Simulation summary

hexagonal Ti4C3Bi [P63/mmc, No. 194] was studied in DFT (PBEsol), where its density of states within about 0.4 eV of the Fermi level equals 0.469 states/eV per atom.

hexagonal TaS2 [P63/mmc, No. 194] was studied in r2SCAN+rVV10, where its net moment equals 0.24 μB/atom.

tetragonal Ta5Ge3 [I4/mcm, No. 140] was studied in DFT (r2SCAN), where its mean Bader basin volume (Ta) equals 15.9 Å³ and its mean Bader basin volume (Ge) equals 17.6 Å³.

Within DFT (r2SCAN), V7Au [I4/mmm] is found to have a shear modulus of 70.1 GPa, a Young's modulus of 186 GPa, a Poisson ratio of 0.32, a density of 8.42 g/cm³, a hydrostatic bulk modulus of 176 GPa and a universal anisotropy index of 0.11.

Within DFT (r2SCAN), La2Ni3Si2 [C2/m] is found to have a states at the Fermi level of 0.65 per eV per atom.

O on F's site in Rb2NaHoF6 [I4/m] (site 4e at 0 0 0.26, in the growth that favours it most) was studied in r2SCAN with HSE06 band edges, where its formation energy with Fermi level in mid gap equals 1.71 eV.

Within r2SCAN+rVV10 with HSE06 band edges, substitutional La on the Ba site in orthorhombic AgYBaSe3 [Cmcm, No. 63] is found to have a transition level above valence band (+1/0) of 2.03 eV and a transition level below conduction band (+1/0) of 0.04 eV.

Within r2SCAN+rVV10, triclinic C12H44Cl6N6O4 [P-1, No. 2] is found to have a mean Bader charge (C) of 0.27 e, a mean Bader charge (H) of 0.30 e, a mean Bader charge (O) of -1.25 e, a mean Bader charge (N) of -1.12 e and a mean Bader charge (Cl) of -0.76 e.

Within DFT (r2SCAN), tetragonal Fe8BaAs4 [I4/m, No. 87] is found to have a quadrupole coupling size (As) of 36.5 MHz and a highest NQR line (As) of 20.3 MHz.

Within spin-polarised G0W0 from r2SCAN (with PBEsol+U's spin-orbit coupling added), SrNi2O4 [P-1] (start: r²SCAN) is found to have a splitting of the conduction edge between the spins by G0W0 from r2SCAN with spin-orbit coupling of 0.00 eV and a margin from the conduction edge up to the lowest empty d level by G0W0 from r2SCAN with spin-orbit coupling of 0.00 eV.

the MgS0.75Te0.25–InP heterointerface, coherently strained to (110)-oriented InP was studied in HSE06 + SOC, where its hole barrier from the first layer into the second equals -0.848 eV, its calculated first layer's gap equals 3.03 eV and its calculated second layer's gap equals 1.38 eV.

Hole-type charge carriers in rhombohedral Ba2NBr [R-3m, No. 166] was studied in HSE06 + SOC, where its highest power factor over relaxation time (300 K) equals 19 ×10¹⁰ W/(m K² s), its highest power factor over relaxation time (600 K) equals 30 ×10¹⁰ W/(m K² s) and its highest power factor over relaxation time (900 K) equals 36 ×10¹⁰ W/(m K² s).

Pd4SnTe [Cmcm] was studied in DFT (r2SCAN), where its resistivity times mean free path along worst axis equals 24.4 ×10⁻¹⁶ Ω m².

tetragonal ZnCuY2As2O2 [P-4m2, No. 115] was studied in MACE-MPA-0 (machine-learned potential), where its lowest optical phonon at the zone centre (negative if imaginary) equals 54.85 cm⁻¹.

monoclinic HfAs2O7 [P21, No. 4] was studied in DFT (r2SCAN), where its volume equals 16.2 Å³/atom.

Within DFT (r2SCAN), orthorhombic ordered Mg0.25Cd0.75O [Cmmm, No. 65] (temp. 300 K) is found to have a median free path (heat carriers) of 62 nm, a median speed (heat carriers) of 2.8 km/s and a median lifetime (heat carriers) of 15 ps.

orthorhombic W3Ti [Immm, No. 71] was studied in DFT (PBEsol), where its density of states within about 0.2 eV of the Fermi level equals 0.727 states/eV per atom and its mean Fermi velocity equals 4.577 10⁵ m/s.

orthorhombic Ti2Ba3O7 [Fmm2, No. 42] was studied in DFT (r2SCAN), where its elastic constant (C44) equals 53.4 GPa, its elastic constant (C55) equals 27.5 GPa and its elastic constant (C66) equals 53.9 GPa.

Within r2SCAN+rVV10, RbAgTmCl5 [C2/c] is found to have an electron density of states mass of 0.54 m_e, an effective density of conduction states at 300 K of 9.9e+18 per cm³, a distance to the next conduction band of 0.50 eV, a hole mass of 3.1 m_e, a hole density of states mass of 2.5 m_e and an effective density of valence states at 300 K of 1e+20 per cm³.

Within r2SCAN+U, trigonal MoTa2Ba3O9 [P-3m1, No. 164] (temp. 600 K) is found to have a cubic forces at classical thermal displacements percent of harmonic of 21, a four phonon percent of heat carrying phonons scattering of 9 and a tunnelling percent of conductivity of 12.

Within DFT (r2SCAN), YCu9Ag2 [R-3m] is found to have a calculated band gap of 0.00 eV.

Within HSE06 + SOC, hole-type charge carriers in rhombohedral La2O3 [R-3c, No. 167] is found to have a Seebeck coefficient at 300 K (doping 1e+18 per cm³) of 723 μV/K, a Seebeck coefficient at 300 K (doping 1e+19 per cm³) of 524 μV/K, a Seebeck coefficient at 300 K (doping 1e+20 per cm³) of 329 μV/K and a Seebeck coefficient at 300 K (doping 1e+21 per cm³) of 152 μV/K.

trigonal SnTi2HfC4 [P3m1, No. 156] was studied in DFT (r2SCAN) (remark: doubtful), where its lattice thermal conductivity along the c axis at 300 K equals 20.14 W/(m K).

orthorhombic IrCo2Zr2 [Immm, No. 71] was studied in DFT (r2SCAN), where its electrons per atom (filled shells, Zr 4d) equals 3.1, its band centre from the Fermi level (filled shells, Zr 4d) equals -2.59 eV, its electrons per atom (filled shells, Co 3d) equals 7.9, its band centre from the Fermi level (filled shells, Co 3d) equals -2.01 eV, its electrons per atom (filled shells, Ir 5d) equals 8.0 and its band centre from the Fermi level (filled shells, Ir 5d) equals -3.27 eV.

Within DFT (r2SCAN), tetragonal PuLiOTe [P4/nmm, No. 129] is found to have a net moment of 1.25 μB/atom.

Pb4SSe2Te [R3m] (+1.5% biaxial strain in the (11-20) plane) was studied in GFN1-xTB (tight binding), where its lowest optical phonon at the zone centre (negative if imaginary) equals 39.91 cm⁻¹.

Within DFT (r2SCAN), the 155Gd Mössbauer spectrum of GdWN3 [P21/m] is found to have an isomer shift against a source in SmPd3 (Gd) of 0.52 mm/s, a quadrupole coupling (Gd) of -6.46 mm/s, a field gradient Vzz (Gd) of -14.7 ×10²¹ V/m² and a field gradient's asymmetry (Gd) of 0.67.

Substitutional N on the O site in fergusonite NbLuO4 [C2/c, No. 15] was studied in r2SCAN, against HSE06's band edges, where its defect's classical barrier to capture equals 1.20 eV and its peak energy of the acceptor's emission equals 2.32 eV.

HfTi2Ga [Cmcm] was studied in DFT (r2SCAN), where its states at the Fermi level equals 0.91 per eV per atom.

hexagonal Pt3La4Te [P63/mmc, No. 194] was studied in DFT (r2SCAN), where its interband ε2 (0.5 eV) equals 74, its interband ε2 (0.75 eV) equals 49, its interband ε2 (1 eV) equals 23, its interband ε2 (1.25 eV) equals 23, its interband ε2 (1.5 eV) equals 27 and its interband ε2 (2 eV) equals 8.8.

trigonal BeZnTe2 [P3m1, No. 156] was studied in r2SCAN+rVV10, where its elastic constant (C11) equals 98.4 GPa, its elastic constant (C12) equals 36.5 GPa, its elastic constant (C13) equals 26.2 GPa, its elastic constant (C33) equals 126 GPa, its elastic constant (C44) equals 26.1 GPa and its elastic constant (C14) equals 1.4 GPa.

rhombohedral Al6Zn8Cu3Ca2 [R-3m, No. 166] was studied in DFT (r2SCAN), where its phonon-limited resistivity at 300 K along the best direction in r2SCAN equals 14.30 μΩ cm, its ratio of the highest to the lowest resistivity by direction in r2SCAN equals 1.03, its phonon-limited resistivity at 77 K by Ziman's formula in r2SCAN equals 2.04 μΩ cm, its rise of the phonon-limited resistivity with temperature at 300 K in r2SCAN equals 0.374 % per K, its Drude lifetime of the electrons at 300 K equals 18.0 fs and its plasma energy in r2SCAN equals 4.32 eV.